Simulation summary

| Formula | Space group | Theory | Result |
|---|---|---|---|
| La5ZnSe4 | I4/m | r²SCAN+rVV10 | reflectance dip wavelength 440 nm; dip reflectivity R$_{dip}$ 17 % |
| NaPF$_6$ (sodium hexafluorophosphate) | Fm-3m, No. 225 | r²SCAN | ∂E$_g$/∂p 125 meV/GPa; calculated band gap volume deformation potential -3.37 eV; calculated derivative of the smallest direct gap with respect to ln V -3.37 eV; bulk modulus −V(∂P/∂V) 27.0 GPa |
| AuSbTe | C2/m, No. 12 | PBEsol | bulk modulus B$_0$ 46 GPa |
| ordered Hf$_{0.75}$Ti$_{0.25}$Se$_2$ | P-3m1, No. 164 | rVV10 | density of states N(E) averaged over approximately E$_F$ ± 0.4 eV 0.207 states/eV per atom |